## HgCl2 [Pnma]
PET-OMATPES (a learned potential that was trained on r2SCAN), at its own relaxed structure and not DFT's results
formation energy per atom: -0.76 eV atom⁻¹
measured: formation enthalpy -224.3 kJ/mol (298.15 K)

## In₂PbI₆ [R3]
r2SCAN+rVV10 results
electron effective mass: 0.86 mₑ

## C₁₄H₁₃BClF₂N₃O [P1̄]
r2SCAN+rVV10 shifted to the HSE06 gap results
principal refractive index at 589 nm (47° from b): 1.57
index of refraction at 23° to the a-axis for a wavelength of 589 nm: 1.90
principal index of refraction at λ = 589 nm with vibration direction 40° from c: 3.63

## W₂NbAl₅ [I4/mmm]
TM results
calculated band-gap energy: 0.00 eV